DFT results

With r2SCAN, we obtain for the ScInSn (1 1 6) surface (I41/amd) (remark: on (116), C next to Sn, O to Sc) a r2SCAN CO2* dissociation barrier of 1.27 eV. With r2SCAN, we obtain for Na2SrCeS4 (P2/m) an energy above the convex hull of 31 meV/atom, an atomization energy per atom of 4.40 eV atom⁻¹ and a density ρ of 3.38 g/cm³. Calculations on Ba4LaIr3O12 (C2/m) with r2SCAN yield a bulk/shear modulus ratio of 3.26, a longitudinal speed of sound of 4.47 km s⁻¹, a transverse wave speed cT of 2.09 km s⁻¹, a mean sound velocity vm of 2.35 km s⁻¹, a Debye temperature of 282 K and a glass limit of κ_lat of 0.78 W/mK. Calculations on NdMnPO (P4/nmm) with r2SCAN yield a per-atom electron population of the occupied Nd(5d) states of 1.4, a mean energy of the filled neodymium 5d states measured from the valence band edge of -4.06 eV, a per-atom electron population of the occupied Mn(3d) states of 5.6, a mean energy of the filled manganese 3d states measured from the valence band edge of -2.91 eV, a per-atom electron population of the occupied P(3p) states of 4.2 and a mean energy of the filled phosphorus 3p states measured from the valence band edge of -2.94 eV.